Calculated properties

[DFT (LDA)] Co₂WSi₂ (space group I4/mmm): unit cell volume = 118.9 Å³, number of atoms in the cell = 10
[DFT (PBE)] elemental antimony (space group P4₁32): unit cell volume = 614.6 Å³, number of atoms in the cell = 20